Calculated properties

## CrCsP2O7 in #14, at 600 K
r2SCAN+U results
median mean free path Λ of thermal energy carriers: 2.0 nm
median v_g of heat-carrying phonons: 1.9 km/s
median phonon lifetime (heat-carrying modes): 1.6 ps

## Ta2Mg2O7 in #2, at 300 K
r2SCAN meta-GGA results
median mean free path Λ of thermal energy carriers: 12 nm
median v_g of heat-carrying phonons: 2.7 km/s
median phonon lifetime (heat-carrying modes): 4.6 ps

## orthorhombic silicon(IV) sulfide, at 300 K
r2SCAN+rVV10 results
median mean free path Λ of thermal energy carriers: 29 nm
median v_g of heat-carrying phonons: 6.6 km/s
median phonon lifetime (heat-carrying modes): 4.9 ps

## HfCuTlSe3 in #63, at 300 K
r2SCAN meta-GGA results
median mean free path Λ of thermal energy carriers: 3.6 nm
median v_g of heat-carrying phonons: 1.6 km/s
median phonon lifetime (heat-carrying modes): 2.3 ps

## MnCu6La4S10 in #2, at 300 K
r2SCAN meta-GGA results
median mean free path Λ of thermal energy carriers: 20 nm
median v_g of heat-carrying phonons: 2.4 km/s
median phonon lifetime (heat-carrying modes): 6.6 ps

## InRbTe2 in #140, at 300 K
r2SCAN+rVV10 results
median mean free path Λ of thermal energy carriers: 16 nm
median v_g of heat-carrying phonons: 1.3 km/s
median phonon lifetime (heat-carrying modes): 13 ps

## La2Al2GeS8 in Cmc21, at 600 K
r2SCAN meta-GGA results
median mean free path Λ of thermal energy carriers: 23 nm
median v_g of heat-carrying phonons: 2.4 km/s
median phonon lifetime (heat-carrying modes): 7.0 ps

## Mg3Te2Se in Cc, at 300 K
r2SCAN+rVV10 results
median mean free path Λ of thermal energy carriers: 120 nm
median v_g of heat-carrying phonons: 2.1 km/s
median phonon lifetime (heat-carrying modes): 56 ps

## TiGeO4 in #119, at 600 K
r2SCAN meta-GGA results
median mean free path Λ of thermal energy carriers: 19 nm
median v_g of heat-carrying phonons: 3.8 km/s
median phonon lifetime (heat-carrying modes): 4.0 ps

## ZnCdS2 in #33, at 300 K
r2SCAN meta-GGA results
median mean free path Λ of thermal energy carriers: 220 nm
median v_g of heat-carrying phonons: 2.1 km/s
median phonon lifetime (heat-carrying modes): 88 ps

## BaRuIrO6 in P312, at 600 K
r2SCAN meta-GGA results
median mean free path Λ of thermal energy carriers: 6.8 nm
median v_g of heat-carrying phonons: 2.3 km/s
median phonon lifetime (heat-carrying modes): 3.5 ps

## PdAu2F8 in P21/c, at 300 K
r2SCAN meta-GGA results
median mean free path Λ of thermal energy carriers: 16 nm
median v_g of heat-carrying phonons: 1.5 km/s
median phonon lifetime (heat-carrying modes): 11 ps

## AlRhTiMg in #216, at 600 K
r2SCAN meta-GGA results
median mean free path Λ of thermal energy carriers: 17 nm
median v_g of heat-carrying phonons: 3.2 km/s
median phonon lifetime (heat-carrying modes): 4.8 ps

## Gd2BaO4 in #227, at 300 K
r2SCAN meta-GGA results
median mean free path Λ of thermal energy carriers: 110 nm
median v_g of heat-carrying phonons: 2.3 km/s
median phonon lifetime (heat-carrying modes): 37 ps

## HfCa2O4 in #55, at 600 K
r2SCAN meta-GGA results
median mean free path Λ of thermal energy carriers: 10 nm
median v_g of heat-carrying phonons: 3.2 km/s
median phonon lifetime (heat-carrying modes): 3.5 ps

## Lu4Ba3O9 in #146, at 300 K
r2SCAN meta-GGA results
median mean free path Λ of thermal energy carriers: 9.1 nm
median v_g of heat-carrying phonons: 2.1 km/s
median phonon lifetime (heat-carrying modes): 3.3 ps